formula	symmetry	theory	distance to the next valence band of its spin [eV]
K2NaVCl6	Fm-3m, cubic	r2SCAN+U+rVV10	0.01
SrVO3	P4/mbm, tetragonal	r2SCAN+U	0.00
Zn4MnSe5	R3m, rhombohedral	r²SCAN	0.00
Pb2VF8	C2/m, monoclinic	r2SCAN+U	0.83
Rb2BO3	P63/mmc, hexagonal	r²SCAN	0.00
MnZrNbO6	P42nm	r2SCAN+U	0.00
Rb2ZnNiF6	Fm-3m, cubic	r2SCAN+U	0.39
spinel MgCr2O4	-	r2SCAN+U	0.00
Mg3Fe4Mo6O24	P-1, triclinic	r2SCAN+U	0.00
MnGa2I8	C2/m	r2SCAN+U+rVV10	0.00
SrGeMoO5	C2/c, monoclinic	r2SCAN+U	0.00
TlMnBrCl2	P4/mmm	r2SCAN+U+rVV10	0.00